With r2SCAN meta-GGA, we obtain for YMg11Ag (C2/m) an E_hull of 4 meV per atom, a crystal binding energy relative to isolated atoms of 2.06 eV atom⁻¹, a density of states at the Fermi level of 0.36 per eV per atom, an unenhanced Sommerfeld coefficient γ of 11.0 mJ/(mol K²) and a calculated density of 2.62 g/cm^3.
Calculations on FeAuSb4 (P2/m) (+1.5% biaxial strain in the (001) plane) with PBEsol+DMFT yield an electronic heat capacity coefficient of 11.694 mJ/(mol K²).
Calculations on orthorhombic K2PdO2 (Immm) with r2SCAN, harmonic, at constant volume yield a r²SCAN-calculated harmonic lattice heat capacity Cv at 298 K of 108.5 J/(mol K).
Calculations on tetragonal Y2TiRh5B2 (P4/mbm) with r2SCAN meta-GGA yield an E_hull of 30 meV per atom, a crystal binding energy relative to isolated atoms of 6.10 eV atom⁻¹, a density of states at the Fermi level of 0.26 per eV per atom, an unenhanced Sommerfeld coefficient γ of 6.2 mJ/(mol K²) and a calculated density of 8.78 g/cm^3.
With r2SCAN, harmonic, we obtain for monoclinic Hf2TiC2 (C2/m) a vibrational entropy S_vib at 298 K (r2SCAN) of 106.5 J/(mol K), an ω_max(Γ) (r2SCAN, no LO-TO splitting) of 649 cm-1, a frequency of the most unstable phonon mode from r2SCAN (negative, or 0 if all modes are stable) of 0 cm-1, a softest optical mode frequency at the Γ point (r2SCAN, negative for an unstable mode) of 130 cm-1, a r2SCAN phonon frequency averaged over all modes of 335 cm-1 and a zero-point energy (r2SCAN) of 62.4 meV per atom.
Calculations on trigonal NiSb4Te7 (P-3m1) with PBEsol+DMFT yield an electronic heat capacity coefficient of 23.44 mJ/(mol K²).
Calculations on hexagonal Mg3Ag5In (P63/mcm) with r2SCAN meta-GGA yield an E_hull of 48 meV per atom, a crystal binding energy relative to isolated atoms of 2.56 eV atom⁻¹, a density of states at the Fermi level of 0.24 per eV per atom, an unenhanced Sommerfeld coefficient γ of 5.04 mJ/(mol K²) and a calculated density of 7.31 g/cm^3.
With PBEsol+DMFT, we obtain for tetragonal Pt3Ni (I4/mmm) an electronic heat capacity coefficient of 23.668 mJ/(mol K²).
With r2SCAN meta-GGA, we obtain for VCoSb (F-43m) an E_hull of 53 meV per atom, a crystal binding energy relative to isolated atoms of 4.16 eV atom⁻¹, a density of states at the Fermi level of 0.96 per eV per atom, an unenhanced Sommerfeld coefficient γ of 6.81 mJ/(mol K²), a calculated density of 7.84 g/cm^3 and a ΔEf with SOC of -0.180 eV atom⁻¹.
Calculations on monoclinic Y8NiAu2 (C2/m) with r2SCAN meta-GGA yield an E_hull of 62 meV per atom, a crystal binding energy relative to isolated atoms of 4.44 eV atom⁻¹, a density of states at the Fermi level of 0.76 per eV per atom, an unenhanced Sommerfeld coefficient γ of 19.6 mJ/(mol K²), a calculated density of 6.58 g/cm^3 and a ΔEf with SOC of -0.418 eV atom⁻¹.
With PBEsol+DMFT, we obtain for Co2Al3 (I4/mmm) an electronic heat capacity coefficient of 18.730 mJ/(mol K²).
With r2SCAN+U+rVV10, we obtain for rhombohedral Rb3CrCl6 (R-3c) a Cv (T = 50 K) of 100 J/(mol K), a Cv (T = 100 K) of 174 J/(mol K), a Cv (T = 200 K) of 223 J/(mol K), a Cv (T = 298 K) of 237 J/(mol K), a Cv (T = 600 K) of 246 J/(mol K) and a Cv (T = 1000 K) of 248 J/(mol K).
Calculations on LaYFe2C4 (P1) (1 + 1 superlattice) with PBEsol+DMFT yield an electronic heat capacity coefficient of 20.736 mJ/(mol K²).
With PBEsol+DMFT, we obtain for tetragonal Ti4NiCu (P4/mmm) an electronic heat capacity coefficient of 11.832 mJ/(mol K²).
Calculations on tetragonal Co2PtNi (P4/mmm) (under biaxial strain of -1.6% in the (001) plane) with PBEsol+DMFT yield an electronic heat capacity coefficient of 96.04 mJ/(mol K²).
With PBEsol+DMFT, we obtain for orthorhombic Ti3CrN4 (Cmmm) an electronic heat capacity coefficient of 24.528 mJ/(mol K²).
With DFT (PBEsol), we obtain for rhombohedral CaPbSSe (R3m) a S_298.15 of 157.92 J/(mol K).
Calculations on Cu2MnCl5 (Cm) with r2SCAN+U+rVV10 yield an E_hull of 104 meV per atom, a density of states at the Fermi level of 0.03 per eV per atom, an unenhanced Sommerfeld coefficient γ of 0.64 mJ/(mol K²) and a calculated density of 3.26 g/cm^3.
Calculations on rhombohedral Y8CAs3Te3 (R-3m) with r2SCAN+rVV10 yield an E_hull of 88 meV per atom, a crystal binding energy relative to isolated atoms of 5.37 eV atom⁻¹, a density of states at the Fermi level of 0.64 per eV per atom, an unenhanced Sommerfeld coefficient γ of 22.6 mJ/(mol K²), a calculated density of 5.42 g/cm^3 and a ΔEf with SOC of -1.424 eV atom⁻¹.
With PBEsol+DMFT, we obtain for tetragonal TaCoAl5 (P4/mmm) (using the HfCoAl5 cell parameters) an electronic heat capacity coefficient of 9.975 mJ/(mol K²).
With r2SCAN meta-GGA, we obtain for hexagonal ZrMn6GaSn5 (P-6m2) an E_hull of 18 meV per atom, a crystal binding energy relative to isolated atoms of 3.56 eV atom⁻¹, a density of states at the Fermi level of 0.57 per eV per atom, an unenhanced Sommerfeld coefficient γ of 17.3 mJ/(mol K²), a calculated density of 7.63 g/cm^3 and a ΔEf with SOC of -0.158 eV atom⁻¹.
Calculations on cubic HfMnFe4 (F-43m) with r2SCAN meta-GGA yield a crystal binding energy relative to isolated atoms of 4.84 eV atom⁻¹, a density of states at the Fermi level of 0.61 per eV per atom, an unenhanced Sommerfeld coefficient γ of 8.64 mJ/(mol K²), a calculated density of 9.45 g/cm^3 and a ΔEf with SOC of -0.133 eV atom⁻¹.
With r2SCAN meta-GGA, we obtain for tetragonal Ba2CaCu2 (P4/mbm) an E_hull of 106 meV per atom, a crystal binding energy relative to isolated atoms of 2.75 eV atom⁻¹, a density of states at the Fermi level of 0.58 per eV per atom, an unenhanced Sommerfeld coefficient γ of 6.85 mJ/(mol K²) and a calculated density of 4.36 g/cm^3.
With PET-MAD, harmonic, on a structure that the potential relaxed and DFT didn't, we obtain for trigonal TaPt2B (P-3m1) an ω_upper/ω_lower of the lowest phonon gap (MLIP, 1 if none) of 1.85, a MLIP zero-point energy E_ZPE of 43.9 meV per atom and a vibrational entropy at 298 K by a learned potential of 122.8 J/(mol K).
With r2SCAN meta-GGA, we obtain for ScCr2B2 (I4/mmm) an E_hull of 120 meV per atom, a crystal binding energy relative to isolated atoms of 5.10 eV atom⁻¹, a density of states at the Fermi level of 0.21 per eV per atom, an unenhanced Sommerfeld coefficient γ of 2.45 mJ/(mol K²) and a calculated density of 5.33 g/cm^3.
Calculations on tetragonal Ag4HfTe4 (I-42m) with r2SCAN+rVV10 yield a Cv (T = 50 K) of 121.5 J/(mol K), a Cv (T = 100 K) of 183.6 J/(mol K), a Cv (T = 200 K) of 212.4 J/(mol K), a Cv (T = 298 K) of 218.7 J/(mol K), a Cv (T = 600 K) of 223.2 J/(mol K) and a Cv (T = 1000 K) of 224.1 J/(mol K).
Calculations on Rh5Ir (C2/m) with r2SCAN meta-GGA yield an E_hull of 2 meV per atom, a crystal binding energy relative to isolated atoms of 5.73 eV atom⁻¹, a density of states at the Fermi level of 1.16 per eV per atom, an unenhanced Sommerfeld coefficient γ of 16.38 mJ/(mol K²), a calculated density of 14.18 g/cm^3 and a ΔEf with SOC of -0.021 eV atom⁻¹.
With r2SCAN meta-GGA, we obtain for glassy Cu24Zr76 (remark: a learned potential made the glass) a density of states at the Fermi level of 1 per eV per atom and a bare electronic specific heat coefficient of 2.9 ×10⁻⁴ k_B/K per atom.
Calculations on monoclinic LiTi3O6 (C2/m) with r2SCAN, harmonic yield an upper-to-lower edge frequency ratio of the lowest phonon band gap (r2SCAN, 1 if no gap) of 1, a zero-point energy (r2SCAN) of 70.8 meV per atom, a vibrational entropy S_vib at 298 K (r2SCAN) of 160 J/(mol K) and a harmonic ρc_v(298 K) from r2SCAN of 2.968 MJ/(m³·K).
With r2SCAN meta-GGA, we obtain for tetragonal SrLaCu2O5 (P4/mmm) an E_hull of 52 meV per atom, a crystal binding energy relative to isolated atoms of 5.15 eV atom⁻¹, a density of states at the Fermi level of 0.04 per eV per atom, an unenhanced Sommerfeld coefficient γ of 0.90 mJ/(mol K²) and a calculated density of 6.31 g/cm^3.
With r2SCAN+rVV10, we obtain for Ge31Se53Te16 glass (remark: a learned potential made the glass) a S_vib(300 K) of 4.96 k_B per atom and an E_ZPE of 26.7 meV per atom.
When Rb2SeO4 (Pnma) is measured, the standard entropy is 232.32 J/(mol K) (298.15 K, derived from Gibbs energy and enthalpy). Calculations on orthorhombic Rb2SeO4 (Pnma) with r2SCAN meta-GGA yield a lattice vibrational entropy at 50 K of 39.9 J/(mol K), a lattice vibrational entropy at 100 K of 94.5 J/(mol K), a lattice vibrational entropy at 200 K of 169.4 J/(mol K), a lattice vibrational entropy at 298 K of 221.2 J/(mol K), a lattice vibrational entropy at 600 K of 327.6 J/(mol K) and a lattice vibrational entropy at 1000 K of 412.3 J/(mol K).